Q: What does DFT (r2SCAN) give for MnNiGa2 in P4/mmm?
A: The formation energy from the elements is -0.3 eV/atom.

Q: What does DFT (r2SCAN) give for Sn4Ge3Si3 in Imm2, No. 44?
A: The average DOS within approximately ±0.2 eV of the Fermi level is 0.028 states/eV per atom.

Q: What does DFT (r2SCAN) give for TaZn in P4/mmm, No. 123?
A: The interband ε_2 averaged over 800–2500 nm is 34.

Task: estimate the DFT (r2SCAN) result for TiNiB3 in Cmcm, No. 63.
Answer: formation energy from the elements -0.7 eV/atom

Task: estimate the DFT (r2SCAN) result for Ba4MnGa2S6F4 in Cmce, No. 64 (at 300 kelvin).
Answer: cubic force at classical thermal amplitudes (% of harmonic) 20, Γ_4ph as a percentage of Γ_total for heat-carrying phonons 9 and percentage contribution of tunneling to thermal conductivity 15

Task: estimate the r²SCAN with HSE06 band edges result for Sb vacancy in Nb3Sb2Te5 in I-43m (in the growth that favours it most).
Answer: formation energy at the VBM for charge state +2 1.54 eV, formation energy at the VBM for charge state +1 1.46 eV, formation energy at the VBM for charge state 0 2.07 eV, formation energy at the VBM for charge state -1 2.74 eV, formation energy at the VBM for charge state -2 3.61 eV and formation energy at the VBM for charge state -3 4.93 eV

Q: What does DFT-LDA give for ZrTi2Se6 in P-3m1?
A: The volume is 21 Å³ per atom.

Task: estimate the DFT (r2SCAN) result for Sc2Pd2Si in C2/c, No. 15.
Answer: rigidity modulus 44.6 GPa, modulus of elasticity in tension 120 GPa, transverse contraction ratio 0.34, density ρ 6.35 g/cc, bulk modulus B 127 GPa and universal elastic anisotropy (A_U) 0.96

Task: estimate the r²SCAN+rVV10 shifted to the HSE06 gap result for C12H13CuN3O8 in P-1.
Answer: E_onset (direct absorption, α = 1/μm) 4.10 eV, computed optical absorption onset relative to E_g 0.45 eV, E_onset (direct absorption, α = 10/μm) 4.60 eV, optical absorption coefficient for vertical transitions at a wavelength of 589 nm 0.00 per μm and maximum theoretical PV efficiency for a 0.5-micrometer-thick absorber (direct absorption only) 0.1 %

Task: estimate the DFT (r2SCAN) result for ScPdSi in Pnma, No. 62.
Answer: DOS at the Fermi level 0.49 per eV per atom

Q: What does r²SCAN + spin-orbit coupling give for AuGeP in C2, No. 5 (remark: The undoped crystal's own electrons and holes change the coefficient by 10 μV/K or more up to 10¹⁸ per cm³ at 600 K and up to 10¹⁹ at 900 K, and the second set's often at heavier doping and lower temperature too. Those values hang on the gap, and on giving electrons and holes the same relaxation time. r2SCAN usually makes a gap too narrow. HSE06 gives these bands a gap of 0.57 eV)?
A: The intrinsic carrier concentration n_i at T = 300 K is 4.9e+15 cm^-3, the intrinsic carrier concentration n_i at T = 600 K is 8e+17 cm^-3 and the intrinsic carrier concentration n_i at T = 900 K is 7.1e+18 cm^-3.

Task: estimate the the Bethe-Salpeter equation for an X-ray absorption spectrum (on r²SCAN's bands) result for (CF4)(NOF3) in P1, No. 1.
Answer: BSE-calculated cross-section σ at the first peak of the nitrogen K-edge NEXAFS spectrum 17.56 Mb